1. orthorhombic CaAuGa2Al [Imm2, orthorhombic]: r2SCAN Vzz at the Ca nucleus 1.88 ×10²¹ V/m², quadrupole asymmetry parameter for calcium 0.07, absolute value of the nuclear quadrupole coupling constant of calcium 1.85 MHz, highest ν_NQR(Ca) 0.397 MHz, Vzz at the Al nucleus -1.61 ×10²¹ V/m², quadrupole asymmetry parameter for aluminum 0.16